First-principles data

PBEsol+DMFT run on orthorhombic Al6Mn (Cmcm, #63), uniaxial [001] strain of -2.25% finished: electronic specific heat coefficient Cel/T = 5.628 mJ/(mol K²)
r²SCAN run on orthorhombic Nb3B3C (Cmcm, #63) finished: energy above the convex hull = 2 meV atom⁻¹, E_coh per atom = 7.28 eV per atom, density of states at the Fermi level = 0.22 per eV per atom, γ_band = 3.64 mJ/(mol K²), density ρ = 7.32 g/cc
r²SCAN+rVV10, quasi-harmonic to first order, at constant pressure, with the electrons' part, if any run on chalcopyrite AlCuSe2 (I-42d, #122) finished: Cp(300 K) from r2SCAN = 92.4 J/(mol K)
r²SCAN run on monoclinic PtRh2Mo2 (C2/c, #15) finished: energy above the convex hull = 80 meV atom⁻¹, E_coh per atom = 5.78 eV per atom, density of states at the Fermi level = 0.80 per eV per atom, γ_band = 9.40 mJ/(mol K²), density ρ = 13.45 g/cc, SOC-corrected formation energy = -0.212 eV per atom
r²SCAN, harmonic, at constant volume run on Zr3C2N (P-3m1) finished: lattice specific heat at 298 K in the harmonic approximation (r2SCAN) = 114.6 J/(mol K)
r²SCAN run on tetragonal SnAg2Sr2 (P4/mbm, #127) finished: energy above the convex hull = 105 meV atom⁻¹, E_coh per atom = 2.91 eV per atom, density of states at the Fermi level = 0.41 per eV per atom, γ_band = 4.85 mJ/(mol K²), density ρ = 5.95 g/cc, SOC-corrected formation energy = -0.391 eV per atom
a learned potential, harmonic, at constant volume, without any electrons' part, on a structure that the potential relaxed and DFT didn't run on orthorhombic Zn9Ni4La11 (Cmmm, #65) finished: lattice specific heat Cv at 298 K (harmonic phonons, ML potential) = 586 J/(mol K)
r²SCAN run on monoclinic ordered Ba0.5Ca0.5N2 (C2, #5) finished: energy above the convex hull = 48 meV atom⁻¹, E_coh per atom = 4.50 eV per atom, density of states at the Fermi level = 0.31 per eV per atom, γ_band = 2.19 mJ/(mol K²), density ρ = 4.13 g/cc